{"formula": "C26H31NO3", "sg": "#1", "xc": "r2SCAN+rVV10", "number of electrons in occupied 2p states per C atom": 2.8, "occupied C 2p band center relative to the valence band maximum [eV]": -4.40, "number of electrons in occupied 1s states per H atom": 0.7, "occupied H 1s band center relative to the valence band maximum [eV]": -4.90, "number of electrons in occupied 2p states per O atom": 4.5, "occupied O 2p band center relative to the valence band maximum [eV]": -3.40}
{"formula": "CoTaHf", "sg": "#69", "xc": "r²SCAN", "number of electrons in occupied 5d states per Hf atom": 3.1, "Hf 5d-band center vs. EF (occupied states) [eV]": -2.11, "number of electrons in occupied 5d states per Ta atom": 4.0, "Ta 5d-band center vs. EF (occupied states) [eV]": -1.98, "number of electrons in occupied 3d states per Co atom": 7.9, "Co 3d-band center vs. EF (occupied states) [eV]": -2.04}
{"formula": "Th(AsO4)Cl", "sg": "C2/m", "xc": "r²SCAN", "number of electrons in occupied 4p states per As atom": 1.1, "occupied As 4p band center relative to the valence band maximum [eV]": -4.99, "number of electrons in occupied 2p states per O atom": 4.8, "occupied O 2p band center relative to the valence band maximum [eV]": -2.61, "number of electrons in occupied 3p states per Cl atom": 5.4, "occupied Cl 3p band center relative to the valence band maximum [eV]": -0.97}
{"formula": "CdK2GeTe4", "sg": "#121", "xc": "r2SCAN+rVV10", "number of electrons in occupied 3p states per K atom": 6.0, "occupied K 3p band center relative to the valence band maximum [eV]": -13.75, "number of electrons in occupied 4d states per Cd atom": 10, "occupied Cd 4d band center relative to the valence band maximum [eV]": -8.10, "number of electrons in occupied 4s states per Ge atom": 1.4, "occupied Ge 4s band center relative to the valence band maximum [eV]": -8.79}